Br6 Ni1 Rb2 (space group Fm-3m) was studied in r2SCAN+U+rVV10, where its plasma frequency equals 1.56 eV, its rms Fermi velocity ⟨v_F²⟩^(1/2) equals 2.32 ×10⁵ m/s, its bulk resistivity × electron mean free path equals 50.5 ×10⁻¹⁶ Ω m² and its spin polarization of the current equals 94 %.